Computed values

Experimentally, BaC2 (I4/mmm) has a formation enthalpy of -18 kcal/mol, or -0.26 eV/atom (298 K). According to HSE, CaC2-type BaC₂ has a formation enthalpy of 0.03 eV per atom.
At the r2SCAN+rVV10 level, BaMg₂Se₃ (Immm, no. 71) shows a formation enthalpy of -1.75 eV per atom.
According to r²SCAN, SrHfO₃ (R-3c, no. 167) has a dNN(Hf–O) of 2.08 Å and a dNN(Sr–O) of 2.54 Å.
In experiments on MnNiSi (Pnma), the saturation moment per atom is 0.837 μB (orthorhombic Co2P type, powder, Faraday method). According to r²SCAN, orthorhombic MnNiSi has a net magnetization of 1.02 Bohr magnetons per atom.
According to r2SCAN with HSE06 band edges, Cr substituting for Sc in YSc₅N₆ (C2/m, no. 12) (site 4h at 0 0.17 0.5) has a trap depth Ec − Et (+3/+2) of 0.94 eV, a trap depth Ec − Et (+2/+1) of 0.87 eV and a trap depth Ec − Et (+1/0) of 0.81 eV.
At the r2SCAN+rVV10 level, a (110)-oriented Ba₄Bi₂O surface (I4mm, no. 107) (terminated by half a layer of Ba, with Ba₂Bi₂O beneath, from the bulk band edges) shows a surface ionization potential (IP) of 2.30 eV.
At the HSE06 with spin–orbit coupling level, p-type transport in KLaPdO₃ (C2/m, no. 12) shows a peak τ-scaled power factor σS²/τ at 300 K of 20 ×10¹⁰ W/(m K² s), a peak τ-scaled power factor σS²/τ at 600 K of 32 ×10¹⁰ W/(m K² s) and a peak τ-scaled power factor σS²/τ at 900 K of 37 ×10¹⁰ W/(m K² s).
According to GGA-PBEsol, the (100) surface of Ta4O (C2/m) has a surface formation energy of 2.43 J/m².
According to PET-OMat-S+D3(BJ) (machine-learned potential), Ag₂GaAlS₄ (I-4, no. 82) has a volume per atom of 21.0 Å^3/atom.
At the HSE06 with spin–orbit coupling level, holes in SrMgGe2O6 (C2/c) (remark: The holes are so heavy that they may hop rather than move in bands, which the calculation assumes) shows a peak τ-scaled power factor σS²/τ at 300 K of 14 ×10¹⁰ W/(m K² s), a peak τ-scaled power factor σS²/τ at 600 K of 17 ×10¹⁰ W/(m K² s) and a peak τ-scaled power factor σS²/τ at 900 K of 18 ×10¹⁰ W/(m K² s).
According to r²SCAN, BeZnGe₂As₄ (I-4, no. 82) has a phononic thermal conductivity κph parallel to the crystallographic a axis at 300 K from the BTE at the r2SCAN level of 28.86 W m⁻¹ K⁻¹, a lattice thermal cond. κ_latt ∥ b (T = 300 K, r2SCAN, Boltzmann eq.) of 28.86 W m⁻¹ K⁻¹, a phonon thermal conductivity along the c axis at 300 K from r2SCAN Boltzmann transport calculations of 25.29 W m⁻¹ K⁻¹, a phonon mean free path at 50% cumulative lattice thermal conductivity at 300 K (BTE, r2SCAN) of 290.1 nm, an isotope-pure κph at T = 300 K, averaged over directions (BTE, r2SCAN) of 28.98 W m⁻¹ K⁻¹ and a four-phonon scattering fraction for heat-carrying modes at 300 K from the Boltzmann transport equation with r2SCAN of 7.8 %.
At the r2SCAN+U+rVV10 level, Mo(SO₄)₂ (P-1, no. 2) shows a volume per atom of 12.9 Å^3/atom.
According to r2SCAN+D4, Cu2InGaTe2Se2 (P1) has a formation enthalpy of -0.43 eV per atom.
At the r²SCAN level, Mg4AgGa5 (P4/mmm) shows a volume per atom of 18.0 Å^3/atom.
At the r²SCAN level, Ta₂NbWRu₂ (Cmmm, no. 65) (+3% uniaxial strain along [001], other dimensions held) shows an avg. NN distance rNN of 2.766 Å, a minimum first-shell distance around Ru of 2.763 Å and a maximum distance from Ru to its first-shell neighbors of 3.283 Å.
According to r²SCAN, KBaInF₆ (P-31c, no. 163) has an in-plane (ab) electron effective mass of 0.63 m0 and an effective mass of electrons along the crystallographic c axis of 0.59 m0.
At the r²SCAN level, Zn5SeS4 (I-4m2) (at 600 K) shows a median mean free path of heat-carrying phonons of 98 nm, a median vg of heat-carrying phonons of 2.7 km s⁻¹ and a median relaxation time of heat-carrying phonons of 33 ps.
According to r²SCAN, Sc₂Zn₂Ge₃ (C2/m, no. 12) has a N_3d(EF) of Sc in states/(eV·Sc atom) of 0.44, a N_3d(EF) of Zn in states/(eV·Zn atom) of 0.014, a N_4s(EF) of Ge in states/(eV·Ge atom) of 0.013 and a N_4p(EF) of Ge in states/(eV·Ge atom) of 0.34.
According to r²SCAN, Rb₂HgSiSe₄ (I-42m, no. 121) has a lowest ω_opt(Γ) (< 0 if imaginary) of 33.34 1/cm.
According to r2SCAN+rVV10, LaAgSnSe₃ (Pnma, no. 62) has a theoretical energy band gap of 0.98 eV.
At the r2SCAN with spin–orbit coupling level, negative charge carriers (e⁻) in NbSe₂Br₂ (C2/m, no. 12) (remark: The undoped crystal's own electrons and holes change the coefficient by 10 μV/K or more up to 10¹⁸ per cm³ at 900 K, and the second set's often at heavier doping and lower temperature too. Those values hang on the gap, and on giving electrons and holes the same relaxation time. r2SCAN usually makes a gap too narrow. HSE06 gives these bands a gap of 1.73 eV) shows a Seebeck coefficient α for a doping density of 1e+18/cm³ at 300 K of -686 uV/K, a Seebeck coefficient α for a doping density of 1e+19/cm³ at 300 K of -488 uV/K, a Seebeck coefficient α for a doping density of 1e+20/cm³ at 300 K of -290 uV/K and a Seebeck coefficient α for a doping density of 1e+21/cm³ at 300 K of -100 uV/K.
According to r²SCAN, Pd₄Au₃Al (I4/mmm, no. 139) (on the lattice of Pd4Zn3Al) has a theoretical energy band gap of 0.00 eV.
According to TM, Pb3MnBi2O9 (P-3m1) has a formation enthalpy of -1.23 eV per atom.
According to r2SCAN+rVV10, Zr2Te (C2/m) has a ρλ along the worst axis of 60.8 ×10⁻¹⁶ Ω m².
According to r2SCAN+U, In₂AlCrO₆ (R3, no. 146) has a magnetization of 0.33 T.
At the r2SCAN+rVV10 level, F-43m CuI(110) on P4mm PbTiO3(100) shows a work of separation of 0.378 J/m², a minimum interfacial distance of 1.96 Å and an interface dipole of 0.825 eV.
According to r²SCAN, La₂Pd₃Si₅ (Ibam, no. 72) has a La 5d orbital occupancy per atom of 2.3, a barycentre of the filled part of the La 5d band referenced to the Fermi energy of -2.94 eV, a La 4f orbital occupancy per atom of 0.2, a barycentre of the filled part of the La 4f band referenced to the Fermi energy of -2.13 eV, a Pd 4d orbital occupancy per atom of 9.2 and a barycentre of the filled part of the Pd 4d band referenced to the Fermi energy of -4.25 eV.
At the r²SCAN level, SrPd₄Al₈ (I4/mmm, no. 139) shows a CIELAB lightness of 78, a CIELAB a* of -1, a b* (CIELAB color) of 2 and a C* of 2.
At the r²SCAN level, Y2FeAu (P4/mmm) shows an energy width ΔE of the hyperbolic window of 0.00 eV and an absorptive part ε2 of the interband dielectric function averaged from 800 to 2500 nm of 38.
According to r²SCAN, TiFeNiRh (Pmmm, no. 47) has a magnetic moment at the Ti site of -0.51 μB, a magnetic moment at the Fe site of 2.83 μB, a magnetic moment at the Ni site of 0.43 μB and a magnetic moment at the Rh site of 0.31 μB.
According to HSE06 with spin–orbit coupling, p-type transport in Na₂ZnGeO₄ (Pc, no. 7) (remark: The holes are so heavy that they may hop rather than move in bands, which the calculation assumes) has a Seebeck coefficient α for a doping density of 1e+18/cm³ at 600 K of 851 uV/K, a Seebeck coefficient α for a doping density of 1e+19/cm³ at 600 K of 653 uV/K, a Seebeck coefficient α for a doping density of 1e+20/cm³ at 600 K of 455 uV/K and a Seebeck coefficient α for a doping density of 1e+21/cm³ at 600 K of 259 uV/K.
At the r2SCAN+rVV10 level, As₂₉Sb₁₀In₉Se₅₂ glass (remark: a learned potential made the glass) shows a harmonic lattice specific heat CV at 500 K of 0.288 J/g·K and a harmonic lattice specific heat CV at 600 K of 0.289 J/g·K.